Computed values

trigonal As2 Ba1 Ca1 Cu2 (P-3m1) by DFT-r2SCAN -> density of states within about 0.2 eV of the Fermi energy 0.098 states/eV per atom
tetragonal ordered Zr<sub>0.5</sub>Ti<sub>0.5</sub>Al<sub>3</sub> (P4/mmm) by DFT-HSE06 (remark: doubtful) -> density of states within about 0.2 eV of the Fermi energy 0.517 states/eV per atom
tetragonal C2 Hf1 Nb1 (P4/mmm) by r²SCAN+rVV10 -> density of states within about 0.2 eV of the Fermi energy 0.280 states/eV per atom, Fermi velocity averaged over the Fermi surface 7.593 10⁵ m/s
tetragonal Au1 Ni5 (P4/mmm) by r²SCAN+SOC -> density of states within about 0.2 eV of the Fermi energy 1.252 states/eV per atom, largest on-site spin moment 0.757 μ_B, largest magnitude of the atomic orbital moment μ<sub>L</sub> 0.066 μ_B